DFT results

ZrRhGe (P-62m) was studied in r²SCAN, where its energy above the convex hull equals 89 meV/atom, its energy of cohesion equals 5.92 eV atom⁻¹, its total DOS at the Fermi energy equals 0.16 per eV per atom, its unenhanced Sommerfeld coefficient γ equals 1.11 mJ/(mol K²) and its density ρ equals 8.71 g/cm^3.

monoclinic Ca3Pt2As4 (C2/m) was studied in r²SCAN, where its energy above the convex hull equals 68 meV/atom, its energy of cohesion equals 4.27 eV atom⁻¹, its total DOS at the Fermi energy equals 0.34 per eV per atom, its unenhanced Sommerfeld coefficient γ equals 7.11 mJ/(mol K²), its density ρ equals 6.89 g/cm^3 and its formation enthalpy with spin-orbit coupling equals -1.022 eV atom⁻¹.

Within r²SCAN, monoclinic Ca3Pd4In7 (C2/m) is found to have an energy above the convex hull of 44 meV/atom, an energy of cohesion of 3.47 eV atom⁻¹, a total DOS at the Fermi energy of 0.36 per eV per atom, an unenhanced Sommerfeld coefficient γ of 11.9 mJ/(mol K²) and a density ρ of 7.12 g/cm^3.

Within r2SCAN+rVV10, monoclinic Ag3CuBr6 (P21/c) is found to have an energy above the convex hull of 25 meV/atom, an energy of cohesion of 2.63 eV atom⁻¹, a total DOS at the Fermi energy of 0.33 per eV per atom, an unenhanced Sommerfeld coefficient γ of 7.7 mJ/(mol K²) and a density ρ of 5.64 g/cm^3.

Within r²SCAN, orthorhombic Nb13Pd3 (Amm2) is found to have an energy above the convex hull of 35 meV/atom, an energy of cohesion of 6.11 eV atom⁻¹, a total DOS at the Fermi energy of 0.84 per eV per atom, an unenhanced Sommerfeld coefficient γ of 31.7 mJ/(mol K²) and a density ρ of 9.09 g/cm^3.

Within r2SCAN+rVV10, CsCePdTe3 (Cmcm) is found to have an energy above the convex hull of 104 meV/atom, an energy of cohesion of 3.99 eV atom⁻¹, a total DOS at the Fermi energy of 0.60 per eV per atom, an unenhanced Sommerfeld coefficient γ of 8.46 mJ/(mol K²), a density ρ of 6.10 g/cm^3 and a formation enthalpy with spin-orbit coupling of -1.142 eV atom⁻¹.

Within r²SCAN, Sr3Pd7Cu2 (R-3m) is found to have an energy above the convex hull of 0.0 meV/atom, an energy of cohesion of 4.02 eV atom⁻¹, a total DOS at the Fermi energy of 0.35 per eV per atom, an unenhanced Sommerfeld coefficient γ of 9.8 mJ/(mol K²) and a density ρ of 8.35 g/cm^3.

SrCaGa2Al2 (P-3m1) was studied in r²SCAN, where its energy above the convex hull equals 31 meV/atom, its energy of cohesion equals 3.24 eV atom⁻¹, its total DOS at the Fermi energy equals 0.29 per eV per atom, its unenhanced Sommerfeld coefficient γ equals 4.08 mJ/(mol K²) and its density ρ equals 3.54 g/cm^3.

monoclinic Ba2SrSn2Sb4 (C2/m) was studied in r2SCAN+rVV10, where its energy above the convex hull equals 52 meV/atom, its energy of cohesion equals 3.52 eV atom⁻¹, its total DOS at the Fermi energy equals 0.30 per eV per atom, its unenhanced Sommerfeld coefficient γ equals 6.39 mJ/(mol K²), its density ρ equals 5.69 g/cm^3 and its formation enthalpy with spin-orbit coupling equals -0.800 eV atom⁻¹.

Within r2SCAN+rVV10, orthorhombic Ba2SbSe3 (Immm) is found to have an energy above the convex hull of 99 meV/atom, an energy of cohesion of 4.16 eV atom⁻¹, a total DOS at the Fermi energy of 0.17 per eV per atom, an unenhanced Sommerfeld coefficient γ of 2.34 mJ/(mol K²), a density ρ of 5.39 g/cm^3 and a formation enthalpy with spin-orbit coupling of -1.597 eV atom⁻¹.

Within r²SCAN, tetragonal LaScIn (P4/nmm) is found to have an energy above the convex hull of 104 meV/atom, an energy of cohesion of 3.84 eV atom⁻¹, a total DOS at the Fermi energy of 0.54 per eV per atom, an unenhanced Sommerfeld coefficient γ of 3.78 mJ/(mol K²) and a density ρ of 5.72 g/cm^3.

Within r²SCAN, Mn3RhPt4 (Cmmm) is found to have an energy above the convex hull of 22 meV/atom, an energy of cohesion of 5.32 eV atom⁻¹, a total DOS at the Fermi energy of 0.59 per eV per atom, an unenhanced Sommerfeld coefficient γ of 11.12 mJ/(mol K²), a density ρ of 14.88 g/cm^3 and a formation enthalpy with spin-orbit coupling of -0.568 eV atom⁻¹.